We ran r2SCAN meta-GGA on Au10LaCa (space group Pmmm, No. 47) and found that its plasma frequency is 5.03 eV, its rms Fermi velocity is 7.18 ×10⁵ m/s, its resistivity times mean free path is 15.1 ×10⁻¹⁶ Ω m², its lowest plasma frequency is 3.65 eV, its highest plasma frequency is 6.81 eV and its resistivity times mean free path along best axis is 8.92 ×10⁻¹⁶ Ω m².
We ran r2SCAN meta-GGA on a neutral C monovacancy in Ti6C5 (space group C2/m, No. 12) (4h site at (0, 0.17, 0.5), C-rich conditions) and found that its formation energy is 1.9 eV.
We ran r2SCAN+rVV10 on Sr8Bi4OF2 (space group I4/mmm) and found that its field gradient Vzz (O) is 4.54 ×10²¹ V/m², its field gradient's asymmetry (O) is 0.00, its quadrupole coupling size (O) is 2.81 MHz, its highest NQR line (O) is 0.843 MHz, its field gradient Vzz (F) is -2.74 ×10²¹ V/m² and its field gradient's asymmetry (F) is 0.00.
We ran r2SCAN+rVV10 on Sn3SrSe4 (space group Pm, No. 6) and found that its mean Bader charge (Sr) is 1.50 e, its mean Bader charge (Sn) is 0.85 e and its mean Bader charge (Se) is -1.02 e.
We ran r2SCAN meta-GGA on Co2MnY2 (space group Immm, No. 71) and found that its mean field temperature is 735 K.
We ran r2SCAN meta-GGA on WHf3C4 (space group Pm-3m, No. 221) and found that its formation energy is -0.8 eV/atom.
When a neutral Se monovacancy in barium titanium selenide (space group P6_3/mmc, No. 194) (Se-rich chemical potentials) is calculated with r2SCAN+rVV10 (remark: Another defect let the crystal relax to a form that is 11 meV per atom lower, so the crystal is unstable at 0 K, and these numbers are for the undistorted form), the formation energy is 0.4 eV.
We ran r2SCAN meta-GGA on CdSnS2 (space group P-3m1, No. 164) and found that its volume is 23 Å³/atom.